First-principles data

AuAsO3 (space group C2/m) was studied in r2SCAN with spin–orbit coupling (remark: The undoped crystal's own electrons and holes change the coefficient by 10 μV/K or more up to 10²⁰ per cm³ at 300 K, up to 10²⁰ at 600 K and up to 10²¹ at 900 K, and the second set's often at heavier doping and lower temperature too. Those values, of which some even have their sign reversed, hang on the overlap, and on giving electrons and holes the same relaxation time. r2SCAN can close a real gap. HSE06 gives these bands a gap of 0.30 eV), where its undoped Seebeck coefficient α at 300 K (scattering rate ∝ DOS) equals -15 μV/K, its undoped Seebeck coefficient α at 600 K (scattering rate ∝ DOS) equals -59 μV/K and its undoped Seebeck coefficient α at 900 K (scattering rate ∝ DOS) equals -83 μV/K.
Within r2SCAN with spin–orbit coupling, Pd3P2S8 (palladium thiophosphate) (space group P-3m1) is found to have an undoped Seebeck coefficient α at 900 K (scattering rate ∝ DOS) of -271 μV/K.
Within r2SCAN with spin–orbit coupling, Ba2NF (space group R-3m) (remark: The undoped crystal's own electrons and holes change the coefficient by 10 μV/K or more up to 10¹⁹ per cm³ at 900 K, and the second set's often at heavier doping and lower temperature too. Those values, of which some even have their sign reversed, hang on the gap, and on giving electrons and holes the same relaxation time. r2SCAN usually makes a gap too narrow. HSE06 gives these bands a gap of 1.89 eV) is found to have an undoped Seebeck coefficient α at 900 K (scattering rate ∝ DOS) of -681 μV/K.
Within HSE06 with spin–orbit coupling, chalcopyrite copper indium ditelluride is found to have an undoped Seebeck coefficient α at 600 K (scattering rate ∝ DOS) of -674 μV/K and an undoped Seebeck coefficient α at 900 K (scattering rate ∝ DOS) of -448 μV/K.
Within r2SCAN with spin–orbit coupling, ZnSnAsP (space group Cc) (remark: The undoped crystal's own electrons and holes change the coefficient by 10 μV/K or more up to 10¹⁸ per cm³ at 900 K, and the second set's often at heavier doping and lower temperature too. Those values hang on the gap, and on giving electrons and holes the same relaxation time. r2SCAN usually makes a gap too narrow. HSE06 gives these bands a gap of 1.14 eV) is found to have an undoped Seebeck coefficient α at 600 K (scattering rate ∝ DOS) of -589 μV/K and an undoped Seebeck coefficient α at 900 K (scattering rate ∝ DOS) of -387 μV/K.
Cu2WSe4 (copper tungsten selenide) (space group P-42m) was studied in HSE06 with spin–orbit coupling, where its undoped Seebeck coefficient α at 900 K (scattering rate ∝ DOS) equals -139 μV/K.
beta-SnSe (space group Cmcm) was studied in HSE06 with spin–orbit coupling, where its undoped Seebeck coefficient α at 300 K (scattering rate ∝ DOS) equals 478 μV/K, its undoped Seebeck coefficient α at 600 K (scattering rate ∝ DOS) equals 160 μV/K and its undoped Seebeck coefficient α at 900 K (scattering rate ∝ DOS) equals 31 μV/K.
Cu2HfTe3 (space group C2/m) was studied in r2SCAN with spin–orbit coupling (remark: The undoped crystal's own electrons and holes change the coefficient by 10 μV/K or more up to 10¹⁹ per cm³ at 300 K, up to 10¹⁹ at 600 K and up to 10²⁰ at 900 K, and the second set's often at heavier doping and lower temperature too. Those values, of which some even have their sign reversed, hang on the gap, and on giving electrons and holes the same relaxation time. r2SCAN usually makes a gap too narrow. HSE06 gives these bands a gap of 0.41 eV), where its undoped Seebeck coefficient α at 300 K (scattering rate ∝ DOS) equals 204 μV/K, its undoped Seebeck coefficient α at 600 K (scattering rate ∝ DOS) equals 108 μV/K and its undoped Seebeck coefficient α at 900 K (scattering rate ∝ DOS) equals 61 μV/K.